Computed values

Task: estimate the r²SCAN result for ScZr3Ir4 (Pmmm).
Answer: unscreened Drude ħω_p 5.61 eV, minimum unscreened plasma energy over polarizations 4.49 eV, position of the lowest plasmon resonance 14.01 eV, αs (opaque sample) 41 %, VLT (10 nm film) 23 % and width of the hyperbolic region 0.00 eV

Q: What does r²SCAN give for Ti6CN5 (C2/m)?
A: The unscreened Drude ħω_p is 5.37 eV, the minimum unscreened plasma energy over polarizations is 4.37 eV, the position of the lowest plasmon resonance is 2.34 eV, the width of the transparent window on the high-energy side of the plasmon is 0.00 eV, the localised surface plasmon Q factor (−ε1/ε2) for 633 nm light is 2.1 and the αs (opaque sample) is 32 %.

Task: estimate the r²SCAN result for TaPd6In (P4/mmm).
Answer: unscreened Drude ħω_p 2.53 eV, minimum unscreened plasma energy over polarizations 2.43 eV, αs (opaque sample) 38 %, VLT (10 nm film) 10 % and mean imaginary part of the interband dielectric function from 800 to 2500 nm 32

Task: estimate the r²SCAN result for Mg5Au4Al4 (I4/m).
Answer: unscreened Drude ħω_p 5.77 eV, minimum unscreened plasma energy over polarizations 5.23 eV, position of the lowest plasmon resonance 11.98 eV, localised surface plasmon Q factor (−ε1/ε2) for 633 nm light 1.0, αs (opaque sample) 21 % and VLT (10 nm film) 20 %

Task: estimate the r²SCAN result for SrAuIn6 (P4/mmm).
Answer: unscreened Drude ħω_p 5.14 eV, minimum unscreened plasma energy over polarizations 4.02 eV, position of the lowest plasmon resonance 11.00 eV, localised surface plasmon Q factor (−ε1/ε2) for 633 nm light 0.30, αs (opaque sample) 33 % and VLT (10 nm film) 17 %

Task: estimate the r²SCAN result for Ta4SiC2 (Cmcm).
Answer: unscreened Drude ħω_p 3.04 eV, minimum unscreened plasma energy over polarizations 2.89 eV, position of the lowest plasmon resonance 22.35 eV, αs (opaque sample) 41 %, VLT (10 nm film) 19 % and width of the hyperbolic region 0.00 eV

Q: What does r²SCAN give for Sr2IrCuN (P4/mmm)?
A: The unscreened Drude ħω_p is 4.68 eV, the minimum unscreened plasma energy over polarizations is 3.20 eV, the position of the lowest plasmon resonance is 11.55 eV, the localised surface plasmon Q factor (−ε1/ε2) for 633 nm light is 0.39, the αs (opaque sample) is 47 % and the VLT (10 nm film) is 39 %.

Task: estimate the r²SCAN result for MoGa2 (Cmcm).
Answer: unscreened Drude ħω_p 2.39 eV, minimum unscreened plasma energy over polarizations 2.16 eV, position of the lowest plasmon resonance 17.82 eV, αs (opaque sample) 55 %, VLT (10 nm film) 27 % and width of the hyperbolic region 0.00 eV

Task: estimate the r²SCAN result for Hf4Rh3Zn (I4/mmm).
Answer: unscreened Drude ħω_p 3.98 eV, minimum unscreened plasma energy over polarizations 3.76 eV, position of the lowest plasmon resonance 14.82 eV, localised surface plasmon Q factor (−ε1/ε2) for 633 nm light 0.23, αs (opaque sample) 42 % and VLT (10 nm film) 37 %

Q: What does r²SCAN give for SrCuAs2 (P4/nmm)?
A: The unscreened Drude ħω_p is 4.84 eV, the minimum unscreened plasma energy over polarizations is 0.98 eV, the position of the lowest plasmon resonance is 14.70 eV, the localised surface plasmon Q factor (−ε1/ε2) for 633 nm light is 1.6 and the αs (opaque sample) is 41 %.

Q: What does r²SCAN give for MnCoNiGe (F-43m)?
A: The unscreened Drude ħω_p is 5.67 eV, the position of the lowest plasmon resonance is 16.58 eV, the αs (opaque sample) is 48 %, the VLT (10 nm film) is 24 % and the mean imaginary part of the interband dielectric function from 800 to 2500 nm is 5.7.

Q: What does r²SCAN give for YIr4B4 (P4_2/n)?
A: The unscreened Drude ħω_p is 2.46 eV, the minimum unscreened plasma energy over polarizations is 1.69 eV, the αs (opaque sample) is 51 %, the VLT (10 nm film) is 23 % and the mean imaginary part of the interband dielectric function from 800 to 2500 nm is 25.

Task: estimate the r²SCAN result for Hf2Ni2Bi (P4/mbm).
Answer: unscreened Drude ħω_p 3.42 eV, minimum unscreened plasma energy over polarizations 2.68 eV, position of the lowest plasmon resonance 16.15 eV, αs (opaque sample) 42 %, VLT (10 nm film) 21 % and width of the hyperbolic region 0.00 eV

Q: What does r²SCAN give for La2Pd2Cu (Immm)?
A: The unscreened Drude ħω_p is 3.83 eV, the minimum unscreened plasma energy over polarizations is 3.31 eV, the position of the lowest plasmon resonance is 6.29 eV, the localised surface plasmon Q factor (−ε1/ε2) for 633 nm light is 0.26, the αs (opaque sample) is 44 % and the VLT (10 nm film) is 34 %.

Task: estimate the r²SCAN result for ScNiCu2 (I4/mmm).
Answer: unscreened Drude ħω_p 4.72 eV, minimum unscreened plasma energy over polarizations 3.98 eV, position of the lowest plasmon resonance 13.57 eV, αs (opaque sample) 47 %, VLT (10 nm film) 21 % and width of the hyperbolic region 0.00 eV

Q: What does r²SCAN give for CaScPt2Zn2 (P-3m1)?
A: The unscreened Drude ħω_p is 5.25 eV, the minimum unscreened plasma energy over polarizations is 3.83 eV, the position of the lowest plasmon resonance is 11.72 eV, the localised surface plasmon Q factor (−ε1/ε2) for 633 nm light is 0.48 and the αs (opaque sample) is 39 %.